C14H10CuI2O5 (P-1)
functional: r2SCAN+rVV10
E_above_hull: 245 meV/atom
cohesive energy (E$_{coh}$): 5.04 eV atom⁻¹
ρ: 2.45 g/cm³
E$_{form}$ (SOC): -0.270 eV atom⁻¹

ZrSnPtSe$_6$ (Cm)
functional: HSE06+D3(BJ)
atomic volume: 22.5 A^3/atom

Cd$_2$ZnBe$_7$Te$_{10}$ (Pmm2)
functional: r2SCAN+rVV10
E$_f$: -0.44 eV atom⁻¹

L12 ScIn$_3$
functional: DFT-r2SCAN
√⟨u²⟩ per Cartesian component for Sc at 0 K: 0.051 Å
√⟨u²⟩ per Cartesian component for In at 0 K: 0.042 Å